Computed values

SnZn2Ca5 (I4/mcm, #140) was studied in DFT (r2SCAN), where its Ca 3d partial density of states at the Fermi level per eV per Ca atom equals 0.65, its Zn 3d partial density of states at the Fermi level per eV per Zn atom equals 0.007, its Sn 5s partial density of states at the Fermi level per eV per Sn atom equals 0.013 and its Sn 5p partial density of states at the Fermi level per eV per Sn atom equals 0.27.

Ga3Au2IrZrHf2 (Amm2, #38) was studied in DFT (r2SCAN), where its Hf 5d partial density of states at the Fermi level per eV per Hf atom equals 0.58, its Zr 4d partial density of states at the Fermi level per eV per Zr atom equals 0.65, its Ir 5d partial density of states at the Fermi level per eV per Ir atom equals 0.28, its Au 5d partial density of states at the Fermi level per eV per Au atom equals 0.092, its Ga 4s partial density of states at the Fermi level per eV per Ga atom equals 0.009 and its Ga 4p partial density of states at the Fermi level per eV per Ga atom equals 0.19.

Within DFT (r2SCAN), AlFeMn (P4/nmm, #129) is found to have a Mn 3d partial density of states at the Fermi level per eV per Mn atom of 0.54, a Fe 3d partial density of states at the Fermi level per eV per Fe atom of 0.52 and an Al 3p partial density of states at the Fermi level per eV per Al atom of 0.23.

Ir3RhCa2Ge4 (P-4m2, #115) was studied in DFT (r2SCAN), where its Ca 3d partial density of states at the Fermi level per eV per Ca atom equals 0.31, its Rh 4d partial density of states at the Fermi level per eV per Rh atom equals 0.28, its Ir 5d partial density of states at the Fermi level per eV per Ir atom equals 0.45, its Ge 4s partial density of states at the Fermi level per eV per Ge atom equals 0.043 and its Ge 4p partial density of states at the Fermi level per eV per Ge atom equals 0.35.

ordered BaIn0.5Ga2Al1.5 (P-4m2, #115) was studied in DFT (r2SCAN), where its Ba 5d partial density of states at the Fermi level per eV per Ba atom equals 0.17, its In 5s partial density of states at the Fermi level per eV per In atom equals 0.076, its In 5p partial density of states at the Fermi level per eV per In atom equals 0.14, its Ga 4s partial density of states at the Fermi level per eV per Ga atom equals 0.036, its Ga 4p partial density of states at the Fermi level per eV per Ga atom equals 0.21 and its Al 3p partial density of states at the Fermi level per eV per Al atom equals 0.14.

Within r²SCAN+rVV10, PdNiSb6 (C2/m, #12) is found to have a Ni 3d partial density of states at the Fermi level per eV per Ni atom of 0.78, a Pd 4d partial density of states at the Fermi level per eV per Pd atom of 0.40, a Sb 5s partial density of states at the Fermi level per eV per Sb atom of 0.11 and a Sb 5p partial density of states at the Fermi level per eV per Sb atom of 0.44.

Within DFT (r2SCAN), La2ZrAu3Al4 (P-4m2) is found to have a La 5d partial density of states at the Fermi level per eV per La atom of 0.69, a La 4f partial density of states at the Fermi level per eV per La atom of 0.090, a Zr 4d partial density of states at the Fermi level per eV per Zr atom of 1.20, an Au 5d partial density of states at the Fermi level per eV per Au atom of 0.11 and an Al 3p partial density of states at the Fermi level per eV per Al atom of 0.45.

Bi3Mg2La (Pmc21, #26) was studied in r²SCAN+rVV10, where its La 5d partial density of states at the Fermi level per eV per La atom equals 0.13, its La 4f partial density of states at the Fermi level per eV per La atom equals 0.030, its Bi 6s partial density of states at the Fermi level per eV per Bi atom equals 0.006 and its Bi 6p partial density of states at the Fermi level per eV per Bi atom equals 0.13.

Y3Ni4Al2 (C2/m) was studied in DFT (r2SCAN), where its Y 4d partial density of states at the Fermi level per eV per Y atom equals 0.62, its Ni 3d partial density of states at the Fermi level per eV per Ni atom equals 0.42 and its Al 3p partial density of states at the Fermi level per eV per Al atom equals 0.49.

Zr2Si (I4/mmm) was studied in DFT (r2SCAN), where its Zr 4d partial density of states at the Fermi level per eV per Zr atom equals 0.69 and its Si 3p partial density of states at the Fermi level per eV per Si atom equals 0.14.

Within DFT (r2SCAN), Rh2MnIn (P4/mmm) is found to have a Rh 4d partial density of states at the Fermi level per eV per Rh atom of 0.44, a Mn 3d partial density of states at the Fermi level per eV per Mn atom of 0.31, an In 5s partial density of states at the Fermi level per eV per In atom of 0.032 and an In 5p partial density of states at the Fermi level per eV per In atom of 0.14.

InNi6Ti (P-6m2, #187) was studied in DFT (r2SCAN), where its Ti 3d partial density of states at the Fermi level per eV per Ti atom equals 0.41, its Ni 3d partial density of states at the Fermi level per eV per Ni atom equals 0.69, its In 5s partial density of states at the Fermi level per eV per In atom equals 0.029 and its In 5p partial density of states at the Fermi level per eV per In atom equals 0.22.

Ga2Au5Ba (Pnma, #62) was studied in DFT (r2SCAN), where its Ba 5d partial density of states at the Fermi level per eV per Ba atom equals 0.37, its Au 5d partial density of states at the Fermi level per eV per Au atom equals 0.074, its Ga 4s partial density of states at the Fermi level per eV per Ga atom equals 0.071 and its Ga 4p partial density of states at the Fermi level per eV per Ga atom equals 0.49.

Within DFT (r2SCAN), Zn4CrV (F-43m, #216) is found to have a V 3d partial density of states at the Fermi level per eV per V atom of 1.21, a Cr 3d partial density of states at the Fermi level per eV per Cr atom of 0.50 and a Zn 3d partial density of states at the Fermi level per eV per Zn atom of 0.010.

Within DFT (r2SCAN), Ga5Fe2Y4 (P2/m, #10) is found to have an Y 4d partial density of states at the Fermi level per eV per Y atom of 0.66, a Fe 3d partial density of states at the Fermi level per eV per Fe atom of 0.69, a Ga 4s partial density of states at the Fermi level per eV per Ga atom of 0.033 and a Ga 4p partial density of states at the Fermi level per eV per Ga atom of 0.33.

Within DFT (r2SCAN), AuCuNi2N (P4/mmm, #123) is found to have a Ni 3d partial density of states at the Fermi level per eV per Ni atom of 0.86, a Cu 3d partial density of states at the Fermi level per eV per Cu atom of 0.073, an Au 5d partial density of states at the Fermi level per eV per Au atom of 0.049 and a N 2p partial density of states at the Fermi level per eV per N atom of 0.37.